Calculated properties

With r2SCAN, we obtain for a (10$\bar{1}$1)-oriented surface of TmLu$_{2}$Fe$_{9}$ (space group R$\bar{3}$m, no. 166) an E$_{vac}$ − E$_{F}$ of 3.24 eV.
Calculations on a (1 5 0)-oriented surface of β-WB with r2SCAN yield an E$_{vac}$ − E$_{F}$ of 4.73 eV.
Calculations on a (0 1 0)-oriented surface of VRh (space group Cmmm, no. 65) (top layer Rh, then 2 V) with r2SCAN yield an E$_{vac}$ − E$_{F}$ of 4.44 eV.
With r2SCAN, we obtain for the (10-17) surface of HfTa2C (space group R-3m) an E$_{vac}$ − E$_{F}$ of 3.77 eV.
Calculations on a (1 1 0)-oriented surface of PuB$_{6}$ (space group Pm$\bar{3}$m, no. 221) (top layer a half layer of PuB$_{2}$, then 2 B) with r2SCAN yield an E$_{vac}$ − E$_{F}$ of 3.82 eV.
With r²SCAN+D3(BJ), we obtain for Sc substituting for Te in a sheet of Te2As2Se (1 in 24) (remark: doubtful) an E$_{vac}$ − E$_{F}$ of 4.92 eV.
With r2SCAN, we obtain for the (100) surface of Fe4Ge (space group I4/m) an E$_{vac}$ − E$_{F}$ of 3.87 eV.
With r2SCAN, we obtain for a (01$\bar{1}$1)-oriented surface of Mo$_{2}$CH (space group P$\bar{3}$m1, no. 164) an E$_{vac}$ − E$_{F}$ of 4.24 eV.
With r2SCAN, we obtain for the (101) surface of FeNiAs (space group P4/nmm) an E$_{vac}$ − E$_{F}$ of 4.56 eV.
Calculations on a (0 0 1)-oriented surface of La$_{4}$Pd$_{2}$Ag$_{5}$ (space group P2/m, no. 10) (8.9 Å thin film) with PBEsol yield an E$_{vac}$ − E$_{F}$ of 3.84 eV.
Calculations on the (100) surface of half-Heusler TiNiSn (space group F-43m) (ending in half a plane of Ni over TiSn) with r2SCAN yield an E$_{vac}$ − E$_{F}$ of 3.86 eV.
With LDA, we obtain for a (1 0 0)-oriented surface of MnCo (space group Pmma, no. 51) (5.8 Å thin film) (remark: doubtful) an E$_{vac}$ − E$_{F}$ of 5.53 eV.
With LDA, we obtain for a (1 3 2)-oriented surface of Zr$_{5}$In$_{12}$Sn$_{3}$ (space group I4/m, no. 87) an E$_{vac}$ − E$_{F}$ of 4.25 eV.
Calculations on a (1 0 0)-oriented surface of NdIrSi (space group P2$_{1}$3, no. 198) (top layer Ir, then Nd) with r2SCAN yield an E$_{vac}$ − E$_{F}$ of 3.59 eV.
With PBEsol, we obtain for a (0 0 1)-oriented surface of La$_{3}$Co$_{2}$Ga$_{3}$ (space group C2/m, no. 12) (spin-restricted) an E$_{vac}$ − E$_{F}$ of 3.03 eV.
Calculations on the (100) surface of Y2C2Te (space group C2/m) with r2SCAN yield an E$_{vac}$ − E$_{F}$ of 3.41 eV.